Simulation summary

Compound & Space group & Case & Functional & Result \\
\hline
niobium palladium silicide NbPdSi & Pnma, No. 62 & (010)-plane biaxial strain: +2.4% & r2SCAN & density of states within about 0.4 eV of the Fermi level 0.521 states/eV per atom; energy relative to the unstrained cell 11.30 meV/atom; mean in-plane stress, positive in tension 4.727 GPa \\
Y4InGa12 & Im-3m & - & r2SCAN & field gradient Vzz (Y) 5.91 ×10²¹ V/m²; field gradient's asymmetry (Y) 0.00; field gradient Vzz (In) 0.00 ×10²¹ V/m² \\
lead gallium chloride PbGaCl$_3$ & C2/m, No. 12 & - & r2SCAN+rVV10 & calculated least direct gap 3.25 eV; calculated band gap with spin-orbit coupling 2.61 eV \\
CaP$_2$O$_6$N$_2$H$_6$ & P2$_1$/c, No. 14 & - & r2SCAN+rVV10 & formation energy -1.68 eV per atom \\